Calculated properties

[DFT (PBE)] CeCu2Ge2 (space group I4/mmm): unit-cell volume (10 atoms) = 177.1 Å³, volume per atom = 17.71 Å³
[BEEF-vdW] vanadium monoxide (VO) (space group I-4m2): unit cell volume = 47.97 Å³, number of formula units Z = 2, volume per atom = 11.99 Å³
[hybrid DFT (HSE06)] AgCu3Al6 (space group P3m1): conventional cell volume (Z = 1) = 155.5 Å³
[hybrid DFT (HSE06)] ZnInS2Cl (space group P-4): cell volume V (Z = 8) = 1016 Å³
[DFT (r2SCAN)] A15 Nb3Os (space group Pm-3n): unit cell volume = 136.3 Å³, number of atoms in the cell = 8, volume per atom = 17.04 Å³
[hybrid DFT (HSE06)] chalcopyrite BeSnAs2 (space group I-42d): conventional cell volume = 353.6 Å³, number of formula units Z = 4
[DFT (PBE)] LiCu3 (space group I4/mmm): cell volume V (Z = 2) = 97.82 Å³
[PET-OMat-S (machine-learned potential)] Fe7Ni (space group Cmmm): unit cell volume = 182.6 Å³, number of formula units Z = 2
[DFT (r2SCAN)] Ag5SnSe6 (space group C2/m): unit cell volume = 522.5 Å³, number of formula units Z = 2
[r2SCAN+rVV10] Cs6ScS4 (space group P6_3mc): volume of the conventional unit cell (22 atoms) = 861.5 Å³, volume per atom = 39.16 Å³
[WC] MgCu2O4 (space group I41/a): unit cell volume = 270.6 Å³, number of atoms in the cell = 28
[r2SCAN+rVV10] Cs2CeSm2S6 (space group C2/m): volume of the unit cell = 709.5 Å³, number of atoms in the cell = 22, volume per atom = 32.25 Å³
[DFT (r2SCAN)] HfNbN2 (space group P-6m2): volume of the unit cell = 44.44 Å³, number of formula units Z = 1
[r2SCAN+rVV10] NaTlCl2 (space group Cmcm): cell volume V (Z = 4) = 422.2 Å³
[DFT (LDA)] InAl3N2As2 (space group P3m1): cell volume (8 atoms) = 136.7 Å³
[DFT (r2SCAN)] lutetium tantalate (LuTaO4) (space group R-3m): cell volume (hexagonal axes, Z = 3) = 198.4 Å³
[DFT (PBEsol)] HfSn2GeO8 (space group Immm): volume of the unit cell (Z = 2) = 278.6 Å³
[DFT (LDA)] LiScTe4 (space group P2_1/c): conventional cell volume = 323.8 Å³, number of atoms in the cell = 12
[DFT (PBE)] Ga2NP (space group P3m1): cell volume = 128.8 Å³, number of formula units Z = 2, volume per atom = 16.10 Å³
[BLYP] Mg3NbAu4 (space group P4/mmm): unit cell volume (8 atoms) = 148.8 Å³
[MACE-MPA-0 (machine-learned potential)] LaBiGeN2O2 (space group P3m1): unit cell volume = 125.7 Å³, number of atoms in the cell = 7
[HSE06+D3] CsSbO3 (space group R-3): unit cell volume (hexagonal axes, 30 atoms) = 543.3 Å³
[r2SCAN+D3(BJ)-ATM] V2TaC2 (space group C2/c): volume of the unit cell = 220.7 Å³, number of atoms in the cell = 20
[rVV10] Zr2SiAsTe2 (space group P-4m2): volume of the unit cell (Z = 1) = 144.6 Å³
[DFT (r2SCAN)] SrIn2RuO6 (space group Pnma): unit cell volume (80 atoms) = 1041 Å³, volume per atom = 13.01 Å³
[HSE06+D3] Cu7Al7Cr6Se20 (space group C2): volume of the conventional unit cell = 1733 Å³, number of formula units Z = 2
[optB88-vdW] LaAu5 (space group P6/mmm): volume of the unit cell = 130.9 Å³, number of atoms in the cell = 6
[DFT (LDA)] GeHfO4 (space group P63mc): unit cell volume = 293.1 Å³, number of formula units Z = 2
[optB88-vdW] Ge2Si3 (space group Imm2): cell volume = 435.5 Å³, number of formula units Z = 4
[GFN1-xTB (tight binding)] Al2Ga2NAs3 (space group C2): unit cell volume = 312.6 Å³, number of formula units Z = 2
[hybrid DFT (HSE06)] lithium peroxide (LiO) (space group Pnma): cell volume V (16 atoms) = 128.9 Å³, volume per atom = 8.058 Å³
[SevenNet-0 (machine-learned potential)] ThCr2Si2-type LaCo2P2: volume of the unit cell (Z = 2) = 160.0 Å³